Computed values

Within r2SCAN+rVV10, rhombohedral Sr₄TeS₃ in R-3m, rhombohedral (for T = 300 K) is found to have an intragrain lattice thermal conductivity along a for a grain size of 100 nm of 3.5 W/m·K, a κ_L ∥ b (within one 100 nm grain) of 3.5 W/m·K and an intragrain lattice thermal conductivity along c for a grain size of 100 nm of 2.8 W/m·K.

Within r²SCAN, tetragonal CaAg₂Ge₂ in I4/mmm, tetragonal is found to have an average linear thermal expansivity at room temperature of 18.5 ×10⁻⁶ K⁻¹, a fully quasi-harmonic thermal expansion coefficient at room temperature of 21.0 ×10⁻⁶ K⁻¹, an electronic contribution to the CTE of 0.1 ×10⁻⁶ K⁻¹, a thermodynamic Gruneisen parameter (300 K) of 2.01, a thermal pressure slope α_V·K_T at room temperature of 4.0 MPa/K and a ZPE-induced relative change in equilibrium volume of 0.52 % of volume.

S 2p in monoclinic silicon disulfide (SiS₂) in P2₁/c, monoclinic (reference: 2H-TaS2, in space group 194) was studied in r²SCAN, where its binding energy with respect to the top of the valence band equals 161.03 eV, its core-level shift equals 0.22 eV, its ΔBE (initial-state contribution) equals -0.92 eV and its final-state contribution to the core-level shift equals 1.14 eV.

cubic In₂Pd₆B in Fm-3m, cubic was studied in PET-MAD-S 1.6 (machine-learned potential), where its bulk modulus B_0 equals 150 GPa.